| formula | space group | measured | functional | remark | result |
|---|---|---|---|---|---|
| L10 CoNi | P4/mmm | CoNi (Fm-3m): ordered moment = 1.8 μB (for Co, neutron diffraction), saturation moment per atom = 1.2 μB (extrapolated to 0 K and infinite field, magnetic induction) | r2SCAN meta-GGA | - | largest atomic moment 2.00 μB; magnetisation 1.41 T; size of the spin polarisation at Fermi level 57 %; lead of parallel spins over the best other order 145 meV per magnetic atom |
| orthorhombic La$_2$AlTe | Cmcm | - | r²SCAN+rVV10 | the magnetic order is undecided | largest atomic moment 0.06 μB; magnetisation 0.02 T; size of the spin polarisation at Fermi level 13 % |